Simulation summary

We ran GGA-PBEsol on neutral Co_Mo in Mo2CoNi [P4/mmm] (32-atom supercell, elemental reference states) and found that its formation energy is 0.41 eV. When the InAlP (In content 43.75%)/AlGaAs (Al content 12.5%) interface (substrate: GaAs(001)) is calculated with HSE06+SOC, the electron barrier from the first layer into the second is 0.003 eV, the hole barrier from the first layer into the second is -0.740 eV, the calculated first layer's gap is 2.177 eV and the calculated second layer's gap is 1.439 eV.